Computed values

Task: estimate the r2SCAN+SOC result for electrons in Ba2ZnHfS5 (Cmc21).
Answer: Seebeck coefficient at 600 K and a carrier concentration of 1e+18 cm⁻³ -562 μV K⁻¹, Seebeck coefficient at 600 K and a carrier concentration of 1e+19 cm⁻³ -364 μV K⁻¹, Seebeck coefficient at 600 K and a carrier concentration of 1e+20 cm⁻³ -176 μV K⁻¹ and Seebeck coefficient at 600 K and a carrier concentration of 1e+21 cm⁻³ -37 μV K⁻¹

Q: What does r2SCAN+SOC give for mobile electrons in Cu₃NbTe₃Se (R3m) (remark: The undoped crystal's own electrons and holes change the coefficient by 10 μV/K or more up to 10¹⁸ per cm³ at 900 K, and the second set's often at heavier doping and lower temperature too. Those values hang on the gap, and on giving electrons and holes the same relaxation time. r2SCAN usually makes a gap too narrow. HSE06 gives these bands a gap of 1.40 eV)?
A: The Seebeck coefficient at 600 K and a carrier concentration of 1e+18 cm⁻³ is -689 μV K⁻¹, the Seebeck coefficient at 600 K and a carrier concentration of 1e+19 cm⁻³ is -491 μV K⁻¹, the Seebeck coefficient at 600 K and a carrier concentration of 1e+20 cm⁻³ is -295 μV K⁻¹ and the Seebeck coefficient at 600 K and a carrier concentration of 1e+21 cm⁻³ is -115 μV K⁻¹.

Q: What does HSE06+SOC give for electrons in Cu2MgSiTe4 (I-42m)?
A: The Seebeck coefficient at 600 K and a carrier concentration of 1e+18 cm⁻³ is -535 μV K⁻¹, the Seebeck coefficient at 600 K and a carrier concentration of 1e+19 cm⁻³ is -340 μV K⁻¹, the Seebeck coefficient at 600 K and a carrier concentration of 1e+20 cm⁻³ is -170 μV K⁻¹ and the Seebeck coefficient at 600 K and a carrier concentration of 1e+21 cm⁻³ is -82 μV K⁻¹.

Q: What does HSE06+SOC give for mobile electrons in BaSnTeO₆ (P3̄1c)?
A: The Seebeck coefficient at 600 K and a carrier concentration of 1e+18 cm⁻³ is -482 μV K⁻¹, the Seebeck coefficient at 600 K and a carrier concentration of 1e+19 cm⁻³ is -288 μV K⁻¹ and the Seebeck coefficient at 600 K and a carrier concentration of 1e+20 cm⁻³ is -120 μV K⁻¹.

Task: estimate the r2SCAN+SOC result for mobile electrons in Sr₃Mo₂N₆ (Imm2).
Answer: Seebeck coefficient at 600 K and a carrier concentration of 1e+18 cm⁻³ -597 μV K⁻¹, Seebeck coefficient at 600 K and a carrier concentration of 1e+19 cm⁻³ -399 μV K⁻¹, Seebeck coefficient at 600 K and a carrier concentration of 1e+20 cm⁻³ -207 μV K⁻¹ and Seebeck coefficient at 600 K and a carrier concentration of 1e+21 cm⁻³ -65 μV K⁻¹

Task: estimate the HSE06+SOC result for holes in NbSiSb (P4/nmm).
Answer: Seebeck coefficient at 600 K and a carrier concentration of 1e+18 cm⁻³ -12 μV K⁻¹, Seebeck coefficient at 600 K and a carrier concentration of 1e+19 cm⁻³ -12 μV K⁻¹, Seebeck coefficient at 600 K and a carrier concentration of 1e+20 cm⁻³ -11 μV K⁻¹ and Seebeck coefficient at 600 K and a carrier concentration of 1e+21 cm⁻³ 1 μV K⁻¹

Q: What does HSE06+SOC give for mobile electrons in γ-PdCl₂?
A: The Seebeck coefficient at 600 K and a carrier concentration of 1e+18 cm⁻³ is -622 μV K⁻¹, the Seebeck coefficient at 600 K and a carrier concentration of 1e+19 cm⁻³ is -425 μV K⁻¹, the Seebeck coefficient at 600 K and a carrier concentration of 1e+20 cm⁻³ is -234 μV K⁻¹ and the Seebeck coefficient at 600 K and a carrier concentration of 1e+21 cm⁻³ is -91 μV K⁻¹.

Q: What does r2SCAN+SOC give for mobile electrons in AgB₃O₅ (Pna2₁)?
A: The Seebeck coefficient at 600 K and a carrier concentration of 1e+18 cm⁻³ is -575 μV K⁻¹, the Seebeck coefficient at 600 K and a carrier concentration of 1e+19 cm⁻³ is -378 μV K⁻¹, the Seebeck coefficient at 600 K and a carrier concentration of 1e+20 cm⁻³ is -191 μV K⁻¹ and the Seebeck coefficient at 600 K and a carrier concentration of 1e+21 cm⁻³ is -61 μV K⁻¹.

Task: estimate the r2SCAN+SOC result for mobile electrons in BaHf(PO₄)₂ (C2/m).
Answer: Seebeck coefficient at 600 K and a carrier concentration of 1e+18 cm⁻³ -710 μV K⁻¹, Seebeck coefficient at 600 K and a carrier concentration of 1e+19 cm⁻³ -512 μV K⁻¹, Seebeck coefficient at 600 K and a carrier concentration of 1e+20 cm⁻³ -317 μV K⁻¹ and Seebeck coefficient at 600 K and a carrier concentration of 1e+21 cm⁻³ -133 μV K⁻¹

Q: What does r2SCAN+SOC give for mobile electrons in KScH₂As₂O₈ (C2/c)?
A: The Seebeck coefficient at 600 K and a carrier concentration of 1e+18 cm⁻³ is -514 μV K⁻¹, the Seebeck coefficient at 600 K and a carrier concentration of 1e+19 cm⁻³ is -318 μV K⁻¹, the Seebeck coefficient at 600 K and a carrier concentration of 1e+20 cm⁻³ is -140 μV K⁻¹ and the Seebeck coefficient at 600 K and a carrier concentration of 1e+21 cm⁻³ is -38 μV K⁻¹.

Q: What does r2SCAN+SOC give for holes in Mg₂Al₂Se₅ (P3̄m1)?
A: The Seebeck coefficient at 600 K and a carrier concentration of 1e+18 cm⁻³ is 580 μV K⁻¹, the Seebeck coefficient at 600 K and a carrier concentration of 1e+19 cm⁻³ is 384 μV K⁻¹, the Seebeck coefficient at 600 K and a carrier concentration of 1e+20 cm⁻³ is 207 μV K⁻¹ and the Seebeck coefficient at 600 K and a carrier concentration of 1e+21 cm⁻³ is 107 μV K⁻¹.

Task: estimate the r2SCAN+SOC result for holes in InSe3 (P1) (remark: The undoped crystal's own electrons and holes change the coefficient by 10 μV/K or more up to 10¹⁹ per cm³ at 900 K, and the second set's often at heavier doping and lower temperature too. Those values, of which some even have their sign reversed, hang on the gap, and on giving electrons and holes the same relaxation time. r2SCAN usually makes a gap too narrow. HSE06 gives these bands a gap of 1.40 eV).
Answer: Seebeck coefficient at 600 K and a carrier concentration of 1e+18 cm⁻³ 697 μV K⁻¹, Seebeck coefficient at 600 K and a carrier concentration of 1e+19 cm⁻³ 503 μV K⁻¹, Seebeck coefficient at 600 K and a carrier concentration of 1e+20 cm⁻³ 306 μV K⁻¹ and Seebeck coefficient at 600 K and a carrier concentration of 1e+21 cm⁻³ 122 μV K⁻¹

Q: What does HSE06+SOC give for electrons in Na2S2O8 (P-1) (remark: The electrons are so heavy that they may hop rather than move in bands, which the calculation assumes)?
A: The Seebeck coefficient at 600 K and a carrier concentration of 1e+18 cm⁻³ is -792 μV K⁻¹, the Seebeck coefficient at 600 K and a carrier concentration of 1e+19 cm⁻³ is -593 μV K⁻¹, the Seebeck coefficient at 600 K and a carrier concentration of 1e+20 cm⁻³ is -394 μV K⁻¹ and the Seebeck coefficient at 600 K and a carrier concentration of 1e+21 cm⁻³ is -192 μV K⁻¹.

Task: estimate the HSE06+SOC result for mobile electrons in CuCd₂GaS₄ (Cm).
Answer: Seebeck coefficient at 600 K and a carrier concentration of 1e+18 cm⁻³ -377 μV K⁻¹, Seebeck coefficient at 600 K and a carrier concentration of 1e+19 cm⁻³ -191 μV K⁻¹ and Seebeck coefficient at 600 K and a carrier concentration of 1e+20 cm⁻³ -66 μV K⁻¹

Task: estimate the r2SCAN+SOC result for holes in 3R-MoSeS (remark: The undoped crystal's own electrons and holes change the coefficient by 10 μV/K or more up to 10¹⁸ per cm³ at 900 K, and the second set's often at heavier doping and lower temperature too. Those values hang on the gap, and on giving electrons and holes the same relaxation time. r2SCAN usually makes a gap too narrow. HSE06 gives these bands a gap of 1.34 eV).
Answer: Seebeck coefficient at 600 K and a carrier concentration of 1e+18 cm⁻³ 560 μV K⁻¹, Seebeck coefficient at 600 K and a carrier concentration of 1e+19 cm⁻³ 363 μV K⁻¹, Seebeck coefficient at 600 K and a carrier concentration of 1e+20 cm⁻³ 177 μV K⁻¹ and Seebeck coefficient at 600 K and a carrier concentration of 1e+21 cm⁻³ 55 μV K⁻¹

Q: What does HSE06+SOC give for holes in SrLaAuS₃ (Cmcm)?
A: The Seebeck coefficient at 600 K and a carrier concentration of 1e+18 cm⁻³ is 680 μV K⁻¹, the Seebeck coefficient at 600 K and a carrier concentration of 1e+19 cm⁻³ is 483 μV K⁻¹, the Seebeck coefficient at 600 K and a carrier concentration of 1e+20 cm⁻³ is 292 μV K⁻¹ and the Seebeck coefficient at 600 K and a carrier concentration of 1e+21 cm⁻³ is 131 μV K⁻¹.

Task: estimate the HSE06+SOC result for electrons in Ca2HfTiO6 (P21/c).
Answer: Seebeck coefficient at 600 K and a carrier concentration of 1e+18 cm⁻³ -721 μV K⁻¹, Seebeck coefficient at 600 K and a carrier concentration of 1e+19 cm⁻³ -524 μV K⁻¹, Seebeck coefficient at 600 K and a carrier concentration of 1e+20 cm⁻³ -334 μV K⁻¹ and Seebeck coefficient at 600 K and a carrier concentration of 1e+21 cm⁻³ -165 μV K⁻¹

Q: What does r2SCAN+SOC give for mobile electrons in In₂O₃ (Pbca)?
A: The Seebeck coefficient at 600 K and a carrier concentration of 1e+18 cm⁻³ is -369 μV K⁻¹, the Seebeck coefficient at 600 K and a carrier concentration of 1e+19 cm⁻³ is -183 μV K⁻¹ and the Seebeck coefficient at 600 K and a carrier concentration of 1e+20 cm⁻³ is -55 μV K⁻¹.

Q: What does HSE06+SOC give for electrons in K2AgNbS4 (Fddd)?
A: The Seebeck coefficient at 600 K and a carrier concentration of 1e+18 cm⁻³ is -747 μV K⁻¹, the Seebeck coefficient at 600 K and a carrier concentration of 1e+19 cm⁻³ is -548 μV K⁻¹, the Seebeck coefficient at 600 K and a carrier concentration of 1e+20 cm⁻³ is -350 μV K⁻¹ and the Seebeck coefficient at 600 K and a carrier concentration of 1e+21 cm⁻³ is -150 μV K⁻¹.

Q: What does r2SCAN+SOC give for holes in β-GaS (P63/mmc)?
A: The Seebeck coefficient at 600 K and a carrier concentration of 1e+18 cm⁻³ is 580 μV K⁻¹, the Seebeck coefficient at 600 K and a carrier concentration of 1e+19 cm⁻³ is 383 μV K⁻¹ and the Seebeck coefficient at 600 K and a carrier concentration of 1e+20 cm⁻³ is 191 μV K⁻¹.

Task: estimate the HSE06+SOC result for holes in 3R-GaSe.
Answer: Seebeck coefficient at 600 K and a carrier concentration of 1e+18 cm⁻³ 521 μV K⁻¹, Seebeck coefficient at 600 K and a carrier concentration of 1e+19 cm⁻³ 325 μV K⁻¹, Seebeck coefficient at 600 K and a carrier concentration of 1e+20 cm⁻³ 146 μV K⁻¹ and Seebeck coefficient at 600 K and a carrier concentration of 1e+21 cm⁻³ 39 μV K⁻¹

Task: estimate the HSE06+SOC result for mobile electrons in β-B₂O₃ (Cmc2₁).
Answer: Seebeck coefficient at 600 K and a carrier concentration of 1e+18 cm⁻³ -566 μV K⁻¹, Seebeck coefficient at 600 K and a carrier concentration of 1e+19 cm⁻³ -371 μV K⁻¹, Seebeck coefficient at 600 K and a carrier concentration of 1e+20 cm⁻³ -207 μV K⁻¹ and Seebeck coefficient at 600 K and a carrier concentration of 1e+21 cm⁻³ -132 μV K⁻¹

Q: What does r2SCAN+SOC give for holes in half-Heusler NbIrGe (F-43m) (remark: The undoped crystal's own electrons and holes change the coefficient by 10 μV/K or more up to 10¹⁹ per cm³ at 900 K, and the second set's often at heavier doping and lower temperature too. Those values hang on the gap, and on giving electrons and holes the same relaxation time. HSE06 gives these bands a gap of 1.27 eV)?
A: The Seebeck coefficient at 600 K and a carrier concentration of 1e+18 cm⁻³ is 736 μV K⁻¹, the Seebeck coefficient at 600 K and a carrier concentration of 1e+19 cm⁻³ is 546 μV K⁻¹, the Seebeck coefficient at 600 K and a carrier concentration of 1e+20 cm⁻³ is 351 μV K⁻¹ and the Seebeck coefficient at 600 K and a carrier concentration of 1e+21 cm⁻³ is 177 μV K⁻¹.

Task: estimate the HSE06+SOC result for holes in lacroixite (NaAl(PO₄)F).
Answer: Seebeck coefficient at 600 K and a carrier concentration of 1e+18 cm⁻³ 766 μV K⁻¹, Seebeck coefficient at 600 K and a carrier concentration of 1e+19 cm⁻³ 567 μV K⁻¹, Seebeck coefficient at 600 K and a carrier concentration of 1e+20 cm⁻³ 370 μV K⁻¹ and Seebeck coefficient at 600 K and a carrier concentration of 1e+21 cm⁻³ 182 μV K⁻¹